MnSi6C5N2 [Cmc21] / r²SCAN / density: 3.54 g/cm³ / energy above competing phases: 40 meV/atom / cohesive energy: 6.13 eV/atom
hexagonal ScK3Si2O7 [P63/mmc], electrons / r²SCAN with spin–orbit coupling / highest power factor over relaxation time (300 K): 3.2 ×10¹⁰ W/(m K² s) / highest power factor over relaxation time (600 K): 8.8 ×10¹⁰ W/(m K² s)
rhombohedral TaCsF6 [R-3] / GGA-PBEsol / density: 3.425 g/cm³ / mean distance to the nearest neighbour: 2.046 Å / lattice constant a: 6.462 Å / mean distance from the Cs site to its 6 nearest neighbours: 2.972 Å
tetragonal Al2CdSe4 [P-42m] / GGA-PBEsol / formation energy: -0.76 eV/atom
triclinic C15H13Br2CoN5S [P-1] / r²SCAN+rVV10 / quadrupole coupling size (S): 37.0 MHz / highest NQR line (S): 18.7 MHz
I41/amd tungsten monoboride (001)/P-3m1 SrZn2As2 (0001) stack / r²SCAN+rVV10 / shortest distance across: 2.19 Å / interface dipole: 0.64 eV
zinc-blende CdSe [F-43m], -3% biaxial strain in the (110) plane, other dimensions held / bond-order (force field) / lowest optical phonon at the zone centre (negative if imaginary): 245.9 cm⁻¹
perovskite-type Rh3LaB, (100) face, outermost layer Rh2B, subsurface LaRh / r²SCAN / work function: 5.28 eV
glassy Si–H (54 at.% Si and 46 at.% H, 1.704 g/cc) / r²SCAN+rVV10 (remark: a learned potential made the glass; this method failed its lab check; its conductivities tend to be low) / Allen-Feldman thermal conductivity (100 K): 0.258 W/(m K) / Allen-Feldman thermal conductivity (150 K): 0.321 W/(m K) / Allen-Feldman thermal conductivity (200 K): 0.363 W/(m K) / Allen-Feldman thermal conductivity (250 K): 0.392 W/(m K) / Allen-Feldman thermal conductivity (400 K): 0.436 W/(m K) / Allen-Feldman thermal conductivity (500 K): 0.450 W/(m K)
MoGe2C3 [P3m1], on the lattice of MoSi2C3 / GGA-PBEsol (remark: without LO-TO splitting) / highest zone-center phonon: 811 cm-1
rhombohedral ordered In0.75Ga0.25Te [R3m] / HSE06+D3(BJ) / lowest optical phonon at the zone centre (negative if imaginary): 21.94 cm⁻¹
monoclinic NiSi [C2/m], at the lattice parameters of NiGe / GGA-PBEsol / density of states within about 0.2 eV of the Fermi level: 0.384 states/eV per atom